Task: estimate the r2SCAN+U result for CrTi(PO4)3 in P1.
Answer: conduction-band effective mass along c 3.5 m_0, effective electron mass m*e (∥ [1−10]) 5.9 m_0 and effective mass of electrons at an angle of 2° to [11−1] 30 m_0

Task: estimate the r2SCAN+rVV10 result for Pa2BrCl8 in C2/m.
Answer: conduction-band effective mass along c 1.5 m_0

Task: estimate the r2SCAN+rVV10 result for Tl2HfI6 in R-3.
Answer: electron effective mass in the ab plane 2.1 m_0 and conduction-band effective mass along c 1.5 m_0

Q: What does r2SCAN+rVV10 give for La2I5 in P21/m?
A: The electron effective mass along the b axis is 0.95 m_0, the effective mass of electrons at an angle of 9° to [10−1] is 4.4 m_0 and the electron eff. mass (22° off the (100) normal) is 5.3 m_0.

Q: What does r2SCAN+rVV10 give for C20H18N2O8 in P-1?
A: The effective mass of electrons at an angle of 37° to [10−1] is 4.4 m_0, the effective mass of electrons at an angle of 21° to [101] is 5.6 m_0 and the electron effective mass at 3° from the normal to the ac plane is 10 m_0.

Q: What does r2SCAN+U give for Mn2Cm3Sb3O14 in R-3m?
A: The electron effective mass in the ab plane is 0.35 m_0 and the conduction-band effective mass along c is 0.38 m_0.

Q: What does r2SCAN+rVV10 give for TlH2I in Pmmn?
A: The electron effective mass along the b axis is 0.27 m_0, the electron effective mass along the a axis is 0.35 m_0 and the conduction-band effective mass along c is 3.5 m_0.

Task: estimate the DFT-r2SCAN result for Ba2NbMoN5 in Cmc21.
Answer: electron effective mass along the a axis 0.44 m_0, conduction-band effective mass along c 6.4 m_0 and electron effective mass along the b axis 15 m_0

Q: What does r2SCAN+rVV10 give for FrYS4 in P4/nbm?
A: The electron effective mass in the ab plane is 0.44 m_0 and the conduction-band effective mass along c is 2.3 m_0.

Task: estimate the DFT-r2SCAN result for Na3InF6 in R-3.
Answer: electron effective mass in the ab plane 0.65 m_0 and conduction-band effective mass along c 0.60 m_0

Q: What does r2SCAN+rVV10 give for C10H8AgN3O2 in P2/c?
A: The effective electron mass at 3° to the c direction is 2.3 m_0, the electron effective mass along the b axis is 3.9 m_0 and the electron eff. mass (3° off the (100) normal) is 8.2 m_0.

Q: What does DFT-r2SCAN give for SrAu2S4 in I41/a?
A: The electron effective mass in the ab plane is 0.85 m_0 and the conduction-band effective mass along c is 2.2 m_0.

Task: estimate the DFT-r2SCAN result for RbDy2CuSeS3 in Cmcm.
Answer: electron effective mass along the a axis 0.31 m_0, electron effective mass along the b axis 1.1 m_0 and conduction-band effective mass along c 3.0 m_0

Task: estimate the DFT-r2SCAN result for Sr2PtO4 in Cmce.
Answer: conduction-band effective mass along c 0.55 m_0 and electron effective mass along the a axis 0.92 m_0

Task: estimate the r2SCAN+rVV10 result for NO3Br in P212121.
Answer: conduction-band effective mass along c 0.24 m_0, electron effective mass along the b axis 7.2 m_0 and electron effective mass along the a axis 11 m_0

Task: estimate the r2SCAN+rVV10 result for Sc2CI2 in P-3m1.
Answer: electron effective mass in the ab plane 0.42 m_0 and conduction-band effective mass along c 5.4 m_0

Q: What does r2SCAN+U give for Na5Co2O5 in C2/c?
A: The electron effective mass along the a axis is 14 m_0 and the electron effective mass along the b axis is 22 m_0.

Q: What does DFT-r2SCAN give for K3Mg2CdH9 in P-3m1?
A: The electron effective mass in the ab plane is 0.32 m_0 and the conduction-band effective mass along c is 0.34 m_0.

Task: estimate the r2SCAN+rVV10 result for TlCdSbCl6 in P312.
Answer: electron effective mass in the ab plane 1.3 m_0 and conduction-band effective mass along c 0.98 m_0

Task: estimate the r2SCAN+U result for Fr2Fe3F8 in C2/m.
Answer: electron effective mass along the b axis 0.42 m_0, conduction-band effective mass along c 0.44 m_0 and electron effective mass m* parallel to the reciprocal axis a* 0.53 m_0

Task: estimate the r2SCAN+rVV10 result for LiPuCl5 in C2/c.
Answer: effective mass of electrons at an angle of 7° to [101] 12 m_0 and effective mass of electrons at an angle of 9° to [10−1] 42 m_0

Task: estimate the r2SCAN+U result for BaFePuO6 in P-31c.
Answer: electron effective mass in the ab plane 15 m_0 and conduction-band effective mass along c 48 m_0

Q: What does r2SCAN+rVV10 give for Tl3Tm2BiTe6 in C2/m?
A: The effective electron mass m*e (∥ [10−1]) is 0.11 m_0, the electron effective mass along the b axis is 0.51 m_0 and the effective mass of electrons at an angle of 6° to [101] is 0.55 m_0.

Task: estimate the DFT-r2SCAN result for Na2SrThO4 in P2/m.
Answer: electron effective mass along the b axis 0.46 m_0, effective electron mass at 18° to the ab-plane normal 0.49 m_0 and effective mass of electrons at an angle of 18° to the crystallographic a axis 0.55 m_0

Q: What does r2SCAN+rVV10 give for K3H2At3 in P-1?
A: The effective mass of electrons at an angle of 15° to [1−10] is 0.35 m_0, the effective mass of electrons at an angle of 29° to [110] is 0.36 m_0 and the effective mass of electrons at an angle of 3° to [11−1] is 0.85 m_0.

Q: What does DFT-r2SCAN give for Na2GeTeO6 in P-31c?
A: The electron effective mass in the ab plane is 0.41 m_0 and the conduction-band effective mass along c is 0.70 m_0.

Task: estimate the r2SCAN+U result for TlSrMoF6 in P-31c.
Answer: electron effective mass in the ab plane 0.97 m_0 and conduction-band effective mass along c 0.61 m_0

Task: estimate the r2SCAN+rVV10 result for Li2SrCaSb2 in P-3m1.
Answer: electron effective mass in the ab plane 0.32 m_0 and conduction-band effective mass along c 0.91 m_0

Task: estimate the r2SCAN+rVV10 result for ordered Mg0.5Hg0.5Se in P1.
Answer: effective mass of electrons at an angle of 11° to [01−1] 0.15 m_0, effective mass of electrons at an angle of 20° to [1−1−1] 0.18 m_0 and effective mass of electrons at an angle of 29° to the crystallographic a axis 0.27 m_0

Q: What does r2SCAN+rVV10 give for BiAsTe3 in P21/m?
A: The electron effective mass along the b axis is 0.17 m_0, the effective electron mass at 35° to the ab-plane normal is 0.17 m_0 and the effective mass of electrons at an angle of 35° to the crystallographic a axis is 0.92 m_0.

Q: What does r2SCAN+rVV10 give for PCl3 in Pnma?
A: The electron effective mass along the a axis is 2.0 m_0, the electron effective mass along the b axis is 2.4 m_0 and the conduction-band effective mass along c is 4.0 m_0.

Q: What does r2SCAN+rVV10 give for CNS2F5 in P-1?
A: The effective mass of electrons at an angle of 5° to [01−1] is 4.8 m_0, the effective mass of electrons at an angle of 9° to [111] is 7.0 m_0 and the effective mass of electrons at an angle of 17° to the crystallographic a axis is 13 m_0.